Computed values

Crystal  Symmetry  Functional  Conventional cell volume (Z = 1) [Å³]
Bi2CF2  P-3m1  PBEsol  83.75